Ga2In2Te5Se (space group P1, triclinic) was studied in HSE06, where its unit-cell volume equals 333.4 Å³ and its number of formula units Z equals 1.

Ba3NbFe2S9 (space group P-3m1, trigonal) was studied in GGA-PBEsol, where its unit-cell volume equals 310.6 Å³ and its number of atoms in the cell equals 15.

Within MS1, ordered Mg0.25Cd0.75Se (space group R3m, rhombohedral) is found to have a unit-cell volume (hexagonal axes, 24 atoms) of 684.0 Å³.

CsH3Zn2S2O10 (space group C2/m, monoclinic) was studied in GGA-PBEsol, where its unit-cell volume equals 456.6 Å³ and its number of atoms in the cell equals 36.

Zr5In7Ga5Sn3 (space group F222, orthorhombic) was studied in LDA, where its unit-cell volume (80 atoms) equals 1566 Å³ and its volume per atom equals 19.57 Å³.

Within GGA-PBE, TaSbO5 (space group I4mm, tetragonal) is found to have a unit-cell volume of 263.4 Å³, a number of formula units Z of 2 and a volume per atom of 18.81 Å³.

Within MACE-MPA-0 (machine-learned potential), TiCoCu (space group P4/nmm, tetragonal) is found to have a unit-cell volume of 78.35 Å³, a number of formula units Z of 2 and a volume per atom of 13.06 Å³.

Sr5Se4Te (space group I4/m, tetragonal) was studied in SOGGA, where its unit-cell volume equals 616.8 Å³ and its number of formula units Z equals 2.

Within HISS, Sr3VBiO8 (space group R3m, rhombohedral) is found to have a unit-cell volume (hexagonal axes, 39 atoms) of 598.2 Å³.

Within r²SCAN, Ga12O17(OH) (space group Cm, monoclinic) is found to have a unit-cell volume of 647.9 Å³ and a number of formula units Z of 2.

Within MACE-MPA-0 (machine-learned potential), Ta3NbRu2 (space group P1, triclinic) is found to have a unit-cell volume of 99.75 Å³ and a number of formula units Z of 1.

HfTaSe4 (space group P-1, triclinic) was studied in rev-vdW-DF2, where its unit-cell volume (6 atoms) equals 138.8 Å³ and its volume per atom equals 23.13 Å³.

Within r²SCAN, InSbTe2 (space group R-3m, rhombohedral) is found to have a unit-cell volume (hexagonal axes) of 385.2 Å³, a number of atoms in the cell of 12 and a volume per atom of 32.10 Å³.

Within r²SCAN, TiPd2 (space group I4/mmm, tetragonal) is found to have a unit-cell volume of 91.38 Å³ and a number of formula units Z of 2.

Rb2MnH6 (space group Fm-3m, cubic) was studied in r2SCAN+rVV10, where its unit-cell volume equals 599.4 Å³ and its number of atoms in the cell equals 36.

Rb2NbSeCl5 (space group I4mm, tetragonal) was studied in PET-MAD-S 1.6 (machine-learned potential), where its unit-cell volume equals 524.4 Å³ and its number of formula units Z equals 2.

NaGaGe2O6 pyroxene was studied in r²SCAN, where its unit-cell volume (40 atoms) equals 456.0 Å³ and its volume per atom equals 11.40 Å³.

Within PET-OMat-S+D3(BJ) (machine-learned potential), Sb2O3 (space group P-42_1c, tetragonal) is found to have a unit-cell volume (20 atoms) of 306.7 Å³ and a volume per atom of 15.34 Å³.

Within r2SCAN+D3(BJ), CsCl-type LiHg (space group Pm-3m, cubic) is found to have a unit-cell volume of 34.81 Å³ and a number of formula units Z of 1.

Within r²SCAN, Hg4SSeTe2 (space group P-4m2) is found to have a unit-cell volume of 253.0 Å³, a number of formula units Z of 1 and a volume per atom of 31.62 Å³.

Ti3RhCo4Ir4 (space group P2/m, monoclinic) was studied in r²SCAN, where its unit-cell volume (12 atoms) equals 160.4 Å³ and its volume per atom equals 13.37 Å³.

CdGePSb (space group R3m, rhombohedral) was studied in RPBE, where its unit-cell volume (hexagonal axes) equals 357.2 Å³ and its number of atoms in the cell equals 12.

AgPtSe2 (space group C2/m, monoclinic) was studied in r2SCAN+rVV10, where its unit-cell volume equals 2903 Å³, its number of atoms in the cell equals 144 and its volume per atom equals 20.16 Å³.

Within r2SCAN+rVV10, CsTaO2F2 (space group P-62m, hexagonal) is found to have a unit-cell volume (Z = 3) of 315.4 Å³.

Ir5RhAl6 (space group Cmmm, orthorhombic) was studied in SevenNet-0 (machine-learned potential), where its unit-cell volume equals 329.4 Å³ and its number of atoms in the cell equals 24.

Within GGA-PBEsol, A15 Mo3Ir is found to have a unit-cell volume (8 atoms) of 120.6 Å³.

Within LDA, Y2Sb (space group P4/nmm) is found to have a unit-cell volume (Z = 2) of 158.8 Å³.

CdTe was studied in GGA-PBEsol, where its unit-cell volume (Z = 4) equals 274.9 Å³.

Mn5AgGe4 (space group Pmm2, orthorhombic) was studied in r²SCAN, where its unit-cell volume (Z = 8) equals 1330 Å³.

Ta2VC (space group P6_3/mmc, hexagonal) was studied in r2SCAN+D3(BJ), where its unit-cell volume (8 atoms) equals 111.5 Å³.

Al4PAsSb2 (space group Pmm2, orthorhombic) was studied in r2SCAN+D3(BJ), where its unit-cell volume equals 199.8 Å³ and its number of formula units Z equals 1.

Within BEEF-vdW, Pt2Se3Te (space group P3m1, trigonal) is found to have a unit-cell volume of 141.9 Å³ and a number of formula units Z of 1.